| crystal | space group | method | result |
|---|---|---|---|
| HgAs2 | P-3m1 | PET-OMAD-S+D3(BJ) (machine-learned potential) | unit cell volume 63.25 Å³; number of formula units Z 1 |
| La4Fe4Si3Ge5 | Cm | GGA-PBEsol | unit cell volume (32 atoms) 582.3 Å³ |
| Mg3Zn2In | P4/mmm | r²SCAN | unit-cell volume 115.2 Å³; number of formula units Z 1 |
| Ta2Ni12Si7 | P-3 | r²SCAN | volume of the conventional unit cell (21 atoms) 248.4 Å³ |
| CsRbSnBr₂Cl₄ | I4̄m2 | MACE-MPA-0 (machine-learned potential) | unit cell volume (18 atoms) 627.2 Å³; volume per atom 34.84 Å³ |
| intermetallic Ti₂Ag | I4/mmm | MACE-MPA-0 (machine-learned potential) | unit cell volume (Z = 2) 103.3 Å³ |
| yttrium bismuth cobalt oxide YBiCoO₆ | P1̄ | r²SCAN+U+rVV10 | volume of the unit cell 425.2 Å³; number of formula units Z 4; volume per atom 11.81 Å³ |
| potassium iron arsenide KFe₂As₂ | I4/mmm | GGA-PBE | cell volume 199.0 Å³; number of formula units Z 2 |
| metallic lithium (Li) | Fm3̄m | r²SCAN | unit cell volume (4 atoms) 83.96 Å³ |
| potassium thallium bismuth fluoride KTlBiF₆ | Pmmm | HSEsol | unit-cell volume 287.8 Å³; number of atoms in the cell 18 |
| La₂WO₅(O₂) | P2₁2₁2₁ | r²SCAN+rVV10 | cell volume (Z = 4) 514.4 Å³; volume per atom 12.86 Å³ |
| titanium chromium carbide TiCrC₂ | R3̄m | MACE-MPA-0 (machine-learned potential) | cell volume V (hexagonal axes) 106.9 Å³; number of formula units Z 3 |
| Sr₂Au₂PSb | Amm2 | HSE12s | unit-cell volume (12 atoms) 310.3 Å³ |
| cesium thallium fluoride CsTl₂F₃ | I4/mmm | r²SCAN+rVV10 | cell volume (Z = 2) 274.7 Å³ |
| kyawthuite (bismuth antimonate) | - | vdW-DF-cx | volume of the conventional unit cell (Z = 4) 312.5 Å³ |
| intermetallic Ba₂Mg₂Al₅Ga | C222 | r²SCAN | volume of the conventional unit cell 499.8 Å³; number of formula units Z 2; volume per atom 24.99 Å³ |
| YScC₃N₆ | Cm | BLYP | unit cell volume 276.2 Å³; number of atoms in the cell 22; volume per atom 12.56 Å³ |
| intermetallic VBe₃ | P6₃/mmc | r²SCAN | volume of the conventional unit cell (8 atoms) 74.24 Å³ |
| hafnium manganese boride HfMn₂B₄ | Immm | r²SCAN | unit cell volume 129.1 Å³; number of formula units Z 2; volume per atom 9.220 Å³ |
| W3Pd3SiGe2 | P-6 | GGA-PBEsol | cell volume 132.9 Å³; number of atoms in the cell 9 |
| Cs2Sr2W3O12 | P213 | r²SCAN | unit cell volume (76 atoms) 1710 Å³ |
| zirconium mononitride (ZrN) | P6₃/mmc | r²SCAN | cell volume 98.24 Å³; number of atoms in the cell 8 |
| L12 Ni₃Ge | - | DFT-LDA | volume of the conventional unit cell (4 atoms) 42.48 Å³ |
| Y₂TaN₃O | Immm | r²SCAN | unit cell volume (14 atoms) 189.7 Å³ |